PBEsol run on zirconium(III) nitride in P63/mmc, No. 194 finished: unit cell volume = 49.05 Å³, number of formula units Z = 2
PBEsol run on Ru2Co2NiSi10 in C2/m finished: volume of the unit cell (Z = 2) = 400.6 Å³